First-principles data

## MgHgS2 (space group I-42d)
r²SCAN results
volume of the conventional unit cell: 387.8 Å³
number of formula units Z: 4
volume per atom: 24.23 Å³

## Zr2Ti2C3N (space group R-3m)
r²SCAN results
volume of the conventional unit cell (hexagonal axes): 275.3 Å³
number of formula units Z: 3

## NbPd4Cu2 (space group P1)
r²SCAN results
conventional cell volume (14 atoms): 200.9 Å³
volume per atom: 14.35 Å³

## Ti4Co7Ge6 (space group Im-3m)
MACE-MPA-0 (machine-learned potential) results
cell volume V (Z = 2): 450.3 Å³

## Li5SbO (space group F-43m)
PBEsol results
cell volume: 456.8 Å³
number of atoms in the cell: 28

## PdAgF4 (space group C2/m)
vdW-DF-C09 results
unit-cell volume (Z = 2): 172.4 Å³
volume per atom: 14.37 Å³

## NbFeGe (space group Amm2)
r²SCAN results
unit-cell volume (Z = 6): 263.7 Å³

## Mo2Ga2C (space group P63/mmc)
optPBE-vdW results
volume of the conventional unit cell (10 atoms): 148.7 Å³

## Rb2RaSiS4 (space group I-42m)
r2SCAN+rVV10 results
unit cell volume: 466.2 Å³
number of atoms in the cell: 16

## InGa3Al4As8 (space group R3m)
GFN1-xTB (tight binding) results
conventional cell volume (hexagonal axes, 48 atoms): 1099 Å³

## Ni3Cu3Si2 (space group R-3m)
r²SCAN results
volume of the unit cell (hexagonal axes, Z = 3): 264.1 Å³
volume per atom: 11.00 Å³

## Tl2YAuTe3 (space group P-1)
r2SCAN+rVV10 results
conventional cell volume: 439.9 Å³
number of atoms in the cell: 14

## NbZrCN (space group R3m)
PBEsol results
unit cell volume (hexagonal axes, Z = 3): 137.7 Å³

## NaTl-type LiZn (space group Fd-3m)
PBEsol results
unit cell volume: 224.0 Å³
number of atoms in the cell: 16
volume per atom: 14.00 Å³

## Ti6AlGa2N3 (space group C2/m)
r²SCAN results
cell volume V: 312.1 Å³
number of formula units Z: 2
volume per atom: 13.00 Å³

## C40 VSi2 (space group P6_222)
r2SCAN+rVV10 results
unit cell volume (Z = 3): 111.9 Å³

## Co5PdGe2Si (space group Amm2)
PBE results
volume of the unit cell: 226.4 Å³
number of formula units Z: 2

## Ca2BrF2 (space group I4/mmm)
optB86b-vdW results
unit cell volume: 418.8 Å³
number of atoms in the cell: 20

## CaCuO2 (space group P4/mmm)
r²SCAN results
unit cell volume: 46.48 Å³
number of formula units Z: 1

## LiAg2SI (space group Fmm2)
r2SCAN+rVV10 results
unit cell volume: 909.2 Å³
number of atoms in the cell: 40

## Li5NCl2 (space group Immm)
PET-OMAD-S+D3(BJ) (machine-learned potential) results
volume of the unit cell (16 atoms): 226.2 Å³

## cubic CsPbF3 (space group Pm-3m)
PBE results
unit-cell volume: 117.6 Å³
number of formula units Z: 1

## Li3BiS4 (space group I-42m)
PBEsol results
unit cell volume: 350.8 Å³
number of atoms in the cell: 16
volume per atom: 21.92 Å³

## NaPdH (space group P4/mmm)
r²SCAN results
volume of the conventional unit cell (Z = 1): 37.35 Å³
volume per atom: 12.45 Å³

## AuBe5-type ZrNi5 (space group F-43m)
PET-OMat-S (machine-learned potential) results
volume of the conventional unit cell: 298.8 Å³
number of atoms in the cell: 24

## Cr2OF5 (space group C2)
PBE+U results
unit-cell volume: 393.0 Å³
number of atoms in the cell: 32

## InAlGa2As3Sb (space group Cm)
PBEsol results
unit cell volume: 407.3 Å³
number of atoms in the cell: 16

## CaCo2In9 (space group P6/mmm)
r²SCAN results
volume of the conventional unit cell (12 atoms): 274.1 Å³

## BaSn (space group Cmcm)
mBEEF results
unit cell volume (8 atoms): 319.6 Å³

## HfTa3Mn3Fe4Zn (space group P3m1)
r²SCAN results
cell volume (12 atoms): 168.1 Å³

## Lu3Pd4 (space group R-3)
r2SCAN+rVV10 results
unit cell volume (hexagonal axes): 798.0 Å³
number of formula units Z: 6
volume per atom: 19.00 Å³

## BaSrMg4BiAs3 (space group C2/m)
r²SCAN results
conventional cell volume (40 atoms): 1114 Å³